Bi3O4Cl (space group C2/c, No. 15) by r²SCAN -> electron effective mass at 2° from c* 0.30 m0, electron effective mass along the b axis 0.37 m0, me* at 2° from a 0.52 m0
MnGaICl4 (space group C2/m, No. 12) by r2SCAN+U+rVV10 -> mh* (∥ a) 2.3 m0, mh* (∥ b) 7.5 m0
Li-Cd-Ag compound Li2Cd2Ag (space group P4/m, No. 83), 1:1 superlattice by PET-MAD-S 1.6 (machine-learned potential) -> Voigt–Reuss–Hill shear modulus 15.20 GPa, Hill-averaged Young's modulus 40.64 GPa, Hill-averaged Poisson ratio 0.337, longitudinal sound velocity vl (polycrystalline) 3.082 km s⁻¹, polycrystalline shear wave velocity 1.528 km s⁻¹, Debye temperature from elastic constants 196.0 K
B1 YN, +1.5% [001] uniaxial strain by r²SCAN -> calculated band gap Eg 0.56 eV [observed: unstrained YN (Fm-3m): band gap = 1.5 eV]
KGd2CuS4 (space group Cmcm) by r²SCAN -> conduction-band effective mass along a 0.38 m0, electron effective mass along the b axis 1.1 m0, c-axis electron effective mass 3.5 m0
Mo2Se3S (space group P3m1, No. 156), selenium-site vacancy (V_Se), 1a position with (x, y, z) = (0, 0, 0.62) by r2SCAN+rVV10 with HSE06 band edges (remark: further charges may be stable) -> trap level Et − Ev (-/0) 1.07 eV, trap depth Ec − Et (-/0) 0.15 eV
zinc-blende BeS (space group F-43m), electrons by r2SCAN + SOC -> (S²σ/τ)_max at T = 300 K 8.7 ×10¹⁰ W/(m K² s), (S²σ/τ)_max at T = 600 K 24 ×10¹⁰ W/(m K² s), (S²σ/τ)_max at T = 900 K 44 ×10¹⁰ W/(m K² s)
Sc-Au-Ga compound Sc4AuGa3 (space group Pmm2, No. 25) by r²SCAN -> electron occupation of the 3d subshell per scandium atom 1.8, mean energy of the filled scandium 3d states measured from the Fermi level -1.71 eV, electron occupation of the 5d subshell per gold atom 9.5, mean energy of the filled gold 5d states measured from the Fermi level -5.45 eV, electron occupation of the 4s subshell per gallium atom 1.2, mean energy of the filled gallium 4s states measured from the Fermi level -6.54 eV
TaW2MoN4 (space group P-6m2), O substituting for N (next to 3 Mo and 3 W), 1 in 16 by rMS-RPBEl (remark: doubtful: it includes the strain energy of another functional's geometry) -> substitutional energy -0.43 eV
Ca5LaS6 (calcium lanthanum sulfide) (space group C2/m, No. 12) by r²SCAN -> density of electronic states at εF 0.20 per eV per atom
VTi2SiC4 (space group P3m1, No. 156), lattice fixed to that of TaTi2SiC4 by GGA-PBEsol -> DOS near EF (about ±0.2 eV) 0.369 states/eV per atom
RhSbSe (space group P213, No. 198), oxygen atom occupying a selenium lattice site (O_Se), in the growth limit that most favours this defect by r2SCAN with HSE06 band edges -> formation energy at the VBM for charge state 0 1.24 eV